| crystal | symmetry | method | bare intraband plasma frequency ħω_p [eV] | smallest eigenvalue of the unscreened plasma frequency tensor [eV] | lowest plasmon energy [eV] | solar-weighted absorptance of an optically thick sample [%] | T_vis of a 10 nm film [%] | hyperbolic bandwidth [eV] |
|---|---|---|---|---|---|---|---|---|
| Cu3PtLa2Ge4 | P-4m2 | r²SCAN | 4.26 | 3.51 | 14.70 | 41 | 26 | 0.00 |